Simulation summary

compound, space group, system, functional, remark, result
Mg6CdZnO8, P4/mmm, "Dy on Cd's site, in the growth that favours it most", r²SCAN with HSE06 band edges, further charges may be stable, defect formation energy of the +1 charge state for E_F at the valence band edge -0.72 eV; defect formation energy of the 0 charge state for E_F at the valence band edge 2.23 eV
rhombohedral B6 Hf1 O18 Sr7, R-3, p-type conduction, HSE06 with spin–orbit coupling, "The holes are so heavy that they may hop rather than move in bands, which the calculation assumes", Seebeck coefficient at 900 K and a carrier concentration of 1e+18 cm⁻³ 845 μV/K; Seebeck coefficient at 900 K and a carrier concentration of 1e+19 cm⁻³ 647 μV/K; Seebeck coefficient at 900 K and a carrier concentration of 1e+20 cm⁻³ 448 μV/K; Seebeck coefficient at 900 K and a carrier concentration of 1e+21 cm⁻³ 250 μV/K
triclinic C24H24N2O2, P-1, -, r²SCAN+rVV10, -, calculated band-gap energy 3.50 eV
Ti0.25Mn0.75B2, P6/mmm, random alloy, r2SCAN meta-GGA, -, heat of formation -0.49 eV atom⁻¹